First-principles data

LuTc$_2$SiC [Immm, #71] was studied in r2SCAN+rVV10, where its work of adhesion to GaN(10−10) by r2SCAN+rVV10 equals 2.05 J/m², its energy of the interface with GaN(10−10) by r2SCAN+rVV10 equals 2.49 J/m² and its wetting ratio with GaN(10−10) by r2SCAN+rVV10 equals 0.42.